Calculated properties

As measured, TiB (Pnma) has a formation enthalpy of -160 kJ/mol (298 K).
Task: estimate the DFT (r2SCAN) result for B27-titanium monoboride.
Answer: enthalpy of formation -0.9 eV per atom

Task: estimate the r2SCAN+rVV10 result for YIn3Te4 (R-3m).
Answer: interband contribution to ε2 at 3 eV 28 and interband contribution to ε2 at 5 eV 6.9

Q: What does DFT (r2SCAN) give for the A15 vanadium-gallium(111) surface (top layer a half-occupied layer of Ga, then 3 V)?
A: The surface energy is 2.4 J/m2.

Q: What does DFT (PBEsol) give for a neutral Y-on-Sc antisite in YSc4 (C2/m) (30-atom cell, Y-rich)?
A: The formation energy is 0.1 eV.

Q: What does r2SCAN+U give for Ba2CaCr2F14 (P2/c)?
A: The valence band effective density of states Nv at 300 K is 6e+20 cm⁻³, the energy separation to the next valence band of the same spin is 0.00 eV and the ΔE to VB top of opposite spin is 0.29 eV.

Q: What does DFT (r2SCAN) give for a-Al2O3 covered by largely disordered MgRu, interfacial oxygen 4.5 nm⁻² (remark: a learned potential made the glass)?
A: The vacuum WF of the gate electrode with the dielectric removed is 3.786 eV.

Task: estimate the r2SCAN+rVV10 with HSE06 band edges result for a Cu3TaSe4 (110) [P-43m]/ZnGa2O4 (110) [Fd-3m] junction.
Answer: VBM of Cu3TaSe4 relative to ZnGa2O4 3.14 eV and CBM of Cu3TaSe4 relative to ZnGa2O4 1.11 eV

Q: What does HISS give for CaLa2Ni2 (Cmmm)?
A: The calculated energy band gap is 0.0 eV.

Task: estimate the r2SCAN+rVV10 result for FeIr2Co (P4/mmm) (remark: doubtful).
Answer: K0 175 GPa

Task: estimate the r2SCAN+rVV10 result for amorphous Zr83W17 oxide (remark: a learned potential made the glass).
Answer: volumetric mass density 5.73 g/cm³

Task: estimate the DFT (r2SCAN) result for Cu8Ag3 (C2/m).
Answer: average DOS within approximately ±0.4 eV of the Fermi level 0.278 states/eV per atom

Q: What does r2SCAN+U give for BaCuPdF6 (C2)?
A: The energy above the hull (EAH) is 53 meV per atom and the crystal density is 4.73 g/cm³.

Task: estimate the DFT (r2SCAN) result for Sr2HfGeO6 (P4/mmm).
Answer: calculated spin-orbit-corrected direct band-gap energy 3.09 eV

Task: estimate the DFT (r2SCAN) result for Y6Rh5Pt (Cmmm).
Answer: enthalpy of formation -0.9 eV per atom

Task: estimate the DFT (r2SCAN) result for Ca2Cu4AgGe3 (P-4m2).
Answer: CIELAB lightness 80, CIELAB a* (+ red, − green) 4, CIELAB b* 10 and CIE 1976 a,b chroma 11

Task: estimate the DFT (r2SCAN) result for CuSnBiTe (R3m).
Answer: average DOS within approximately ±0.2 eV of the Fermi level 0.111 states/eV per atom

Task: estimate the DFT (r2SCAN) result for Sc3Mg3CuGe2 (P-62m).
Answer: ρλ along the worst axis 73.6 ×10⁻¹⁶ Ω m²

Task: estimate the hybrid DFT (HSE06) result for DyCuPb (P63mc).
Answer: intrinsic electron or hole concentration at 300 K 4.4e+20 cm⁻³, intrinsic electron or hole concentration at 600 K 4.6e+20 cm⁻³ and intrinsic electron or hole concentration at 900 K 4.9e+20 cm⁻³

Q: What does hybrid DFT (HSE06) give for the complex formed by substitutional phosphorus and substitutional sulfur (PGe–SGe) in germanium?
A: The binding energy of the complex for EF at the VBM (isolated defects minus complex) is 0.28 eV, the binding energy of the complex for EF at midgap (isolated defects minus complex) is 0.94 eV, the binding energy of the complex for EF at the CBM (isolated defects minus complex) is 1.02 eV and the binding energy of the complex for neutral defects (isolated defects minus complex) is 1.02 eV.

Q: What does Boltzmann equation in r2SCAN+U give for NiPd(BO3)2 (R-3) (temperature: 300) (remark: without scattering by spins)?
A: The average lattice thermal conductivity at 300 K (r2SCAN+U) is 28.7 W/(m K), the minimum over directions of the lattice thermal conductivity κl at 300 K from Boltzmann transport using r2SCAN with a Hubbard U correction is 20.72 W/(m K) and the r2SCAN+U Boltzmann-transport phonon thermal conductivity anisotropy factor (highest/lowest direction) at T = 300 K is 1.58.

Task: estimate the DFT (r2SCAN) result for the Si (111)/TaSi2 interface, with In segregation.
Answer: specific interface energy γi 1.83 J/m2

Task: estimate the r2SCAN with HSE06 band edges result for a substitutional carbon impurity at the oxygen site (CO) in Li2Pt(IO3)6 (P3) (3d (0.53, 0.39, 0.32), μi fixed by equilibrium with the decomposition products).
Answer: formation energy for EF in the middle of the band gap 6.61 eV

Q: What does hybrid DFT (HSE06) give for Li2CdSiSe2Te2 (C2)?
A: The calculated min. direct gap is 2.469 eV and the harmonic mean of the directional hole effective masses is 1.126 m₀.

Q: What does r2SCAN + SOC give for holes in La3SnO6 (R-3) (remark: The holes are so heavy that they may hop rather than move in bands, which the calculation assumes)?
A: The thermoelectric power at 900 K and a carrier density of 1e+18 cm⁻³ is 751 uV/K, the thermoelectric power at 900 K and a carrier density of 1e+19 cm⁻³ is 552 uV/K, the thermoelectric power at 900 K and a carrier density of 1e+20 cm⁻³ is 353 uV/K and the thermoelectric power at 900 K and a carrier density of 1e+21 cm⁻³ is 141 uV/K.